First-principles data

Formula & Space group & System & Method & E$_{vac}$ − E$_{VBM}$ [eV] \\
\hline
SrSi6N8 & Imm2 & (110) surface, ending in half a plane of Sr over N, from the bulk band edges & HSE06 & 5.18 \\